## Ta2Au2Ge (P4/n)
r²SCAN results
magnetic moment per formula unit: 0.00 μB

## NaBa3Y(BO3)3Cl (C2221, orthorhombic)
r²SCAN results
magnetic moment per formula unit: 0.00 μB

## NbCu4 (I-4, tetragonal)
r²SCAN results
magnetic moment per formula unit: 0.00 μB

## GaSiP (Imm2)
r²SCAN+rVV10 results
magnetic moment per formula unit: 0.00 μB

## manganese aluminum oxide (MnAl2O4) (P4122, tetragonal)
r²SCAN+U results
magnetic moment per formula unit: 0.00 μB

## LaNi2Be3 (P6/mmm, hexagonal)
r²SCAN results
magnetic moment per formula unit: 0.19 μB

## LuMgAlSiO6 (Pc, monoclinic)
r²SCAN results
magnetic moment per formula unit: 0.00 μB

## Fe4Cu5 (I4/mmm, tetragonal)
r²SCAN results
remark: another spin order may be lower
magnetic moment per formula unit: 11.49 μB

## CaY3Si8 (P6/mmm, hexagonal)
PBEsol results
magnetic moment per formula unit: 0.00 μB

## ScMn6GaGe5 (P-6m2)
r²SCAN results
magnetic moment per formula unit: 0.00 μB

## CeNi3In6 (Pmmn, orthorhombic)
r²SCAN results
remark: the magnetic order is undecided
magnetic moment per formula unit: 0.00 μB

## trirubidium hydrogen diselenate (Rb3HSe2O8) (C2/c, monoclinic)
r²SCAN+rVV10 results
magnetic moment per formula unit: 0.00 μB

## SrHg2 (I4/mmm, tetragonal)
r²SCAN results
magnetic moment per formula unit: 0.00 μB

## FeNi9Cu2 (P4/mmm, tetragonal)
PBEsol+SOC results
magnetic moment per formula unit: 7.30 μB

## V4GaSnC2 (P-6m2, hexagonal)
r²SCAN results
magnetic moment per formula unit: 0.00 μB

## Ba15FeP48 (P1, triclinic)
r²SCAN+rVV10 results
remark: the magnetic order is undecided
magnetic moment per formula unit: 4.00 μB